DFT results

compound; symmetry; case; theory; result
TbCuB5O10; Ibam; at 300 K; r²SCAN; "cubic forces at classical thermal displacements percent of harmonic 13; four phonon percent of heat carrying phonons scattering 14; tunnelling percent of conductivity 13"
trigonal CaMg2O8P2; P-3; at a temperature of 600 K; r²SCAN; cubic forces at classical thermal displacements percent of harmonic 20
MgZn2O3; Imm2; at 600 K; r²SCAN; "cubic forces at classical thermal displacements percent of harmonic 30; four phonon percent of heat carrying phonons scattering 15; tunnelling percent of conductivity 2"
monoclinic Co3F4O2; P21/c; at a temperature of 300 K; r²SCAN+U; "cubic forces at classical thermal displacements percent of harmonic 19; four phonon percent of heat carrying phonons scattering 7; tunnelling percent of conductivity 8"
trigonal ordered CrSe0.5S1.5; P3m1; at a temperature of 300 K; r²SCAN+rVV10; "cubic forces at classical thermal displacements percent of harmonic 14; four phonon percent of heat carrying phonons scattering 3; tunnelling percent of conductivity 0.00"
orthorhombic Ba2InSe5Tm; Cmc21; at a temperature of 600 K; r²SCAN+rVV10; "cubic forces at classical thermal displacements percent of harmonic 30; four phonon percent of heat carrying phonons scattering 12; tunnelling percent of conductivity 17"
monoclinic indium(II) selenide; -; at a temperature of 600 K; r²SCAN+rVV10; "cubic forces at classical thermal displacements percent of harmonic 26; four phonon percent of heat carrying phonons scattering 18; tunnelling percent of conductivity 4"
monoclinic P2S6Zn; C2/c; at a temperature of 600 K; r²SCAN; "cubic forces at classical thermal displacements percent of harmonic 23; four phonon percent of heat carrying phonons scattering 21; tunnelling percent of conductivity 17"
monoclinic GaO4PdZn; C2/m; at a temperature of 600 K; r²SCAN; "cubic forces at classical thermal displacements percent of harmonic 24; four phonon percent of heat carrying phonons scattering 8; tunnelling percent of conductivity 17"
rhombohedral AlCr3Se8Zn2; R-3m; at a temperature of 300 K; r²SCAN; "cubic forces at classical thermal displacements percent of harmonic 17; four phonon percent of heat carrying phonons scattering 5; tunnelling percent of conductivity 2"
tetragonal cadmium silicon diphosphide (CdSiP2); I-42d; at a temperature of 300 K; r²SCAN; "cubic forces at classical thermal displacements percent of harmonic 17; four phonon percent of heat carrying phonons scattering 11; tunnelling percent of conductivity 1"
monoclinic Ag2AlMn2S6; C2/m; at a temperature of 300 K; r²SCAN; "cubic forces at classical thermal displacements percent of harmonic 23; four phonon percent of heat carrying phonons scattering 22; tunnelling percent of conductivity 36"